DFT results

We ran r2SCAN+rVV10 on C4H5NO4S [P-1] and found that its cell volume (Z = 2) is 290.3 Å³. We ran GGA-PBE on anatase HfO2 [I41/amd] and found that its volume of the unit cell is 169.7 Å³ and its number of atoms in the cell is 12. When Cr3Ti4N7 [C2/m] is calculated with GGA-PBEsol, the volume of the conventional unit cell (28 atoms) is 250.0 Å³. We ran r²SCAN on Ru2W3 [R-3m] and found that its unit cell volume (hexagonal axes) is 228.0 Å³, its number of atoms in the cell is 15 and its volume per atom is 15.20 Å³. When defect chalcopyrite cadmium indium telluride is calculated with r2SCAN+rVV10, the unit-cell volume (14 atoms) is 493.8 Å³. We ran r²SCAN on KCuGaF6 [P4mm] and found that its unit cell volume (Z = 1) is 124.2 Å³ and its volume per atom is 13.80 Å³. When Sn4Al2Ru [C2] is calculated with r²SCAN, the unit cell volume is 2187 Å³ and the number of formula units Z is 12. We ran GGA-PBEsol on BiAgSrBa [F-43m] and found that its unit cell volume (Z = 4) is 531.0 Å³ and its volume per atom is 33.19 Å³. We ran optB86b-vdW+U on GaZn2CsSe4 [I222] and found that its cell volume V (Z = 2) is 472.2 Å³. When SnGe [I-4m2] is calculated with GFN1-xTB (tight binding), the cell volume V is 79.97 Å³, the number of atoms in the cell is 4 and the volume per atom is 19.99 Å³. We ran LAK on NbTaNa2O6 [Pmm2] and found that its volume of the conventional unit cell is 128.4 Å³ and its number of atoms in the cell is 10. When W2Mo5Nb [P-4m2] is calculated with r²SCAN, the cell volume V (8 atoms) is 129.8 Å³. We ran SevenNet-0 (machine-learned potential) on Al2AsSb [R3m] and found that its unit cell volume (hexagonal axes) is 319.2 Å³ and its number of formula units Z is 3. When Al3FeO6 [Cm] is calculated with r2SCAN+U, the unit cell volume (Z = 2) is 197.6 Å³ and the volume per atom is 9.880 Å³. When Pb6SiC5 [Cm] is calculated with GGA-PBEsol, the unit-cell volume (Z = 2) is 497.3 Å³. We ran BLYP+D3 on ZnPbSeTe [Pmm2] and found that its cell volume V is 119.4 Å³, its number of formula units Z is 1 and its volume per atom is 29.84 Å³. We ran GGA-PBE on ZrHfSiO6 [P3m1] and found that its volume of the unit cell is 91.26 Å³ and its number of atoms in the cell is 9. We ran r²SCAN on ThReO8P [I-4m2] and found that its unit cell volume (Z = 2) is 357.5 Å³. We ran PET-OMat-S (machine-learned potential) on AlBN2 [R3m] and found that its cell volume (hexagonal axes) is 100.1 Å³, its number of formula units Z is 3 and its volume per atom is 8.340 Å³. When SrBa2BN3 [P4/mmm] is calculated with r²SCAN, the unit cell volume (7 atoms) is 138.8 Å³. We ran GGA-PBE on ilmenite-type zinc tin trioxide and found that its unit-cell volume (hexagonal axes) is 356.7 Å³ and its number of atoms in the cell is 30. We ran r²SCAN on Pd5As [C2/m] and found that its volume of the unit cell (Z = 4) is 362.6 Å³. We ran vdW-DF3-opt1 on HfGe [Immm] and found that its cell volume V is 149.3 Å³ and its number of formula units Z is 4. When Y2ON [R-3m] is calculated with r²SCAN, the unit cell volume (hexagonal axes, Z = 3) is 170.4 Å³.